First-principles data

Within r2SCAN+rVV10 shifted to the HSE06 gap, BaLaAgSeS$_{2}$ in #63 is found to have a refractive index along the a axis at 589 nm of 2.63, an index of refraction along b at a wavelength of 589 nm of 2.55 and a refractive index at 589 nm for light polarized along c of 2.58.
RbLiCeBr$_{6}$ in #163 was studied in r2SCAN+rVV10 shifted to the HSE06 gap, where its n$_{o}$(589 nm) equals 1.98 and its refractive index at 589 nm for light polarized along c equals 1.92.